Computed values

Task: estimate the HSE06 result for Hf6Zr2C4N (space group C2/m).
Answer: unit cell volume 394.5 Å³ and number of atoms in the cell 26

Task: estimate the r²SCAN result for Y6CN2 (space group C2/m).
Answer: unit cell volume 388.4 Å³ and number of formula units Z 2

Task: estimate the r²SCAN result for Sr3SnOS4 (space group P63/mmc).
Answer: conventional cell volume 444.2 Å³, number of atoms in the cell 18 and volume per atom 24.68 Å³

Task: estimate the PBE result for Cd6ZnHg3Se2Te8 (space group C2) (remark: doubtful: it relaxed to a cell whose proportions differ from the given one's by over 8%).
Answer: volume of the conventional unit cell 1374 Å³ and number of formula units Z 2

Q: What does PET-OMAD-S+D3(BJ) (machine-learned potential) give for Ag2HgGeSe3Te (space group Cm)?
A: The unit cell volume is 408.7 Å³ and the number of atoms in the cell is 16.

Task: estimate the r²SCAN result for InAl3P2As2 (space group R3m).
Answer: unit cell volume (hexagonal axes) 551.0 Å³ and number of atoms in the cell 24

Q: What does MACE-MPA-0 (machine-learned potential) give for zinc aluminum tantalum oxide (Zn2AlTaO6) (space group Fm-3m)?
A: The cell volume V is 447.9 Å³, the number of formula units Z is 4 and the volume per atom is 11.20 Å³.

Task: estimate the AM05 result for hafnium zirconium titanium oxide (HfZrTi2O8) (space group Cmm2).
Answer: cell volume V (24 atoms) 274.9 Å³

Q: What does PBE give for Ni2Ge (space group Pnma)?
A: The unit cell volume is 144.0 Å³, the number of atoms in the cell is 12 and the volume per atom is 12.00 Å³.

Task: estimate the HSE06 result for Ga2Al2N3P (space group Cm).
Answer: unit cell volume (Z = 2) 208.3 Å³

Q: What does MACE-MPA-0 (machine-learned potential) give for GeSiN2O (space group P21)?
A: The cell volume V is 132.3 Å³, the number of formula units Z is 2 and the volume per atom is 13.23 Å³.

Q: What does r²SCAN give for LaTaO4 (space group I41/a)?
A: The conventional cell volume (Z = 4) is 339.5 Å³.

Task: estimate the r2SCAN+rVV10 result for CaAl2Si2-type BaMg2As2.
Answer: volume of the conventional unit cell 133.6 Å³, number of atoms in the cell 5 and volume per atom 26.71 Å³

Q: What does SevenNet-0 (machine-learned potential) give for Ge2ZrHfO6 (space group P4/mmm)?
A: The cell volume is 139.7 Å³, the number of atoms in the cell is 10 and the volume per atom is 13.97 Å³.

Task: estimate the LAK result for VTaO4 (space group I-4m2).
Answer: conventional cell volume 149.5 Å³, number of formula units Z 2 and volume per atom 12.46 Å³

Task: estimate the PBE result for AlBSb2 (space group P-4m2).
Answer: volume of the conventional unit cell 95.90 Å³ and number of atoms in the cell 4

Q: What does PET-OMat-S (machine-learned potential) give for In2PAs (space group I-42d)?
A: The conventional cell volume is 447.8 Å³ and the number of formula units Z is 4.

Task: estimate the LDA result for TiMn2 (space group P63/mmc).
Answer: unit-cell volume (Z = 4) 141.8 Å³

Task: estimate the HSE06 result for Ag3Bi2 intermetallic (space group C2/m).
Answer: volume of the unit cell 235.2 Å³ and number of atoms in the cell 10

Task: estimate the r2SCAN+rVV10 result for Cs2TeBr6 (space group P-3m1).
Answer: unit-cell volume 321.2 Å³ and number of formula units Z 1

Task: estimate the r²SCAN result for LiHg2CdF8 (space group P-1).
Answer: unit-cell volume (12 atoms) 158.6 Å³

Task: estimate the PBEsol result for NiFe intermetallic (space group P-6m2).
Answer: unit cell volume (Z = 1) 21.48 Å³

Task: estimate the LDA result for Al5P2As2Sb (space group Imm2).
Answer: conventional cell volume 449.0 Å³ and number of formula units Z 2

Task: estimate the PBE result for Sc3ZnC4 (space group Immm).
Answer: unit cell volume (Z = 2) 188.5 Å³